Crystal	Space group	Functional	Shear elastic modulus [GPa]	Elastic modulus (E) [GPa]	Poisson's coefficient ν	Calculated density [g/cm3]	Bulk modulus [GPa]	Universal elastic anisotropy index	experiment
thallium yttrium telluride (TlYTe$_{2}$)	R$\bar{3}$m	r2SCAN+rVV10	21.9	54.6	0.25	6.68	36.1	1.4	density = 6.49 g/cm³ (α-NaFeO2 type, X-ray density)
F5 P1	I4/m	r2SCAN+rVV10	18.9	45.8	0.21	3.11	16.1	8.2	-
LiCu3TiSe4	P-43m	r²SCAN	22.2	57.9	0.30	5.01	49.0	0.07	-
Dy8Rh5C12	C2/m	r²SCAN	63.9	163	0.28	8.98	119	0.47	-